Computed values

formula	symmetry	functional	remark	result
tetragonal Ti₂WCr₃	P4/mmm	LDA	-	total magnetic moment per formula unit 0.00 μB
trigonal YCuS₂	P3m1	r2SCAN+rVV10	-	net moment per formula unit 0.00 μB
half-Heusler GdPtSb	-	r2SCAN	other calculations of this phase find no net moment	total magnetic moment 7.00 μB/formula unit
tetragonal K₅CuI₄	I4/mmm	r2SCAN+rVV10	-	net moment m per formula unit 0.00 Bohr magnetons
orthorhombic Ga₂SiAs₂	Imm2	r2SCAN	-	magnetic moment 0.00 μB per formula unit
VCo4Ga5	P4/mmm	r2SCAN	-	magnetic moment per formula unit 0.00 μB
tetragonal Cs₂CdCrCl₆	P4/mmm	r2SCAN+rVV10	-	net magnetic moment 4.0 μB per formula unit
orthorhombic Zr₂Nb₂MoAl	Ama2	PBEsol	-	total magnetic moment 0.00 μB/formula unit
tetragonal NaNiO	I4/mmm	r2SCAN	the magnetic order is undecided	magnetic moment 1.00 μB/formula unit
tetragonal Ba₂RhNbO₆	P4/mmm	r2SCAN	-	magnetic moment 0.00 μB/formula unit
cubic MgZr₆Ga	Fm3̄m	r2SCAN	-	total magnetic moment 0.00 μB/formula unit
CuSiF6	P-1	r2SCAN+U	the magnetic order is undecided	magnetic moment per formula unit 1.00 μB